| Crystal | Symmetry | Method | Result |
|---|---|---|---|
| Mn6Fe5Ge | #71 | PET-OMat-S (machine-learned potential) | volume of the conventional unit cell 275.0 Å³; number of atoms in the cell 24; volume per atom 11.46 Å³ |
| AlCd2AgTe4 | #121 | r2SCAN | cell volume V (Z = 2) 524.2 Å³; volume per atom 32.76 Å³ |
| TaMoS2Te2 | P3m1 | rev-vdW-DF2 | unit cell volume (Z = 1) 132.4 Å³; volume per atom 22.07 Å³ |
| SnTaTi2 | #63 | optB88-vdW | conventional cell volume 288.2 Å³; number of atoms in the cell 16 |
| Al3CuTi | #107 | optB88-vdW | volume of the unit cell (Z = 2) 151.4 Å³ |
| 3R-tungsten(IV) sulfide | #160 | r2SCAN+D3(BJ) | volume of the conventional unit cell (hexagonal axes) 161.6 Å³; number of atoms in the cell 9 |
| PtMoHfS6 | #156 | BEEF-vdW | volume of the conventional unit cell 196.4 Å³; number of atoms in the cell 9 |
| Rb2Pm2HfTe6 | C2/m | r2SCAN+rVV10 | conventional cell volume 860.0 Å³; number of atoms in the cell 22 |
| SrCd2O3 | Immm | PBEsol | unit cell volume 178.4 Å³; number of formula units Z 2 |
| NiTc7 | #187 | r2SCAN | unit cell volume 109.9 Å³; number of atoms in the cell 8 |
| terbium disulfide (TbS2) | #14 | r2SCAN | unit cell volume 243.7 Å³; number of atoms in the cell 12 |
| aluminium arsenide (AlAs) | - | LDA | unit cell volume 179.9 Å³; number of formula units Z 4; volume per atom 22.48 Å³ |